Simulation summary

[r2SCAN meta-GGA] NbRuRhIr [Pmmm, #47]: cell volume = 58.32 Å³, number of atoms in the cell = 4
[MACE-MPA-0 (machine-learned potential)] ZrTi₃O₈ [Cmmm, #65]: conventional cell volume = 271.7 Å³, number of formula units Z = 2
[r2SCAN+rVV10] CoTeS [P3m1, #156]: unit cell volume = 56.38 Å³, number of atoms in the cell = 3, volume per atom = 18.79 Å³
[r2SCAN meta-GGA] HfNiCu4 [F-43m]: unit cell volume (Z = 4) = 306.7 Å³
[HSE06 hybrid DFT] Hf₄RhAu [P4/mmm, #123]: conventional cell volume (6 atoms) = 118.0 Å³
[SCAN] RuCuIr₂ [Fm3̄m, #225] (remark: doubtful): volume of the conventional unit cell (16 atoms) = 212.4 Å³, volume per atom = 13.27 Å³
[optB88-vdW] CsB₃O₅ [P2₁2₁2₁, #19]: volume of the unit cell (Z = 4) = 484.2 Å³
[optB88-vdW] hexagonal InN: volume of the unit cell = 63.80 Å³, number of formula units Z = 2
[WC] Ta7Ni [I4/mmm]: unit cell volume = 269.7 Å³, number of atoms in the cell = 16, volume per atom = 16.86 Å³
[PET-OMat-S+D3(BJ) (machine-learned potential)] Cd₆SeS₅ [P6̄2m, #189]: cell volume V (Z = 1) = 249.5 Å³
[r2SCAN meta-GGA] NiCu [Pm-3m]: volume of the unit cell (Z = 1) = 21.83 Å³, volume per atom = 10.91 Å³
[r2SCAN meta-GGA] Sr₂MgO₂I₂ [C2/m, #12]: volume of the unit cell = 350.9 Å³, number of atoms in the cell = 14
[DFT (PBEsol)] MgZnSi₂O₆ [C2/c, #15]: cell volume = 437.8 Å³, number of formula units Z = 4
[PBE+D3(BJ)] Ga₄Se₃S [P6̄m2, #187]: conventional cell volume = 378.0 Å³, number of atoms in the cell = 16
[TM] NbNi₂Si₂ [I4/mmm, #139]: unit cell volume (Z = 2) = 126.7 Å³
[DFT (PBEsol)] Ag2InAlTe4 [I-4]: volume of the unit cell = 502.5 Å³, number of formula units Z = 2
[PET-OMat-S (machine-learned potential)] Sn2STe [R-3m]: unit cell volume (hexagonal axes) = 344.1 Å³, number of formula units Z = 3
[r2SCAN meta-GGA] Y₂Cu₇Al₃ [P2/m, #10]: unit cell volume = 184.3 Å³, number of atoms in the cell = 12
[MACE-MPA-0+D3(BJ) (machine-learned potential)] Mg₂Cd₄Se₃Te₃ [P3m1, #156]: unit cell volume (12 atoms) = 374.1 Å³
[vdW-DF-C09] La3TiAl2O9 [P4/mmm]: volume of the unit cell = 169.5 Å³, number of formula units Z = 1
[MS2] rock-salt SrTe [Fm3̄m, #225]: volume of the unit cell = 298.2 Å³, number of atoms in the cell = 8
[rVV10] Mo₄S₅Se₃ [P3m1, #156]: unit-cell volume = 234.4 Å³, number of formula units Z = 1, volume per atom = 19.53 Å³
[PBE+D3(BJ)] PbHgSeTe [R3m, #160]: unit cell volume (hexagonal axes) = 449.2 Å³, number of formula units Z = 3
[r2SCAN meta-GGA] RbHCl₂ [I4/mcm, #140]: volume of the conventional unit cell = 420.4 Å³, number of atoms in the cell = 16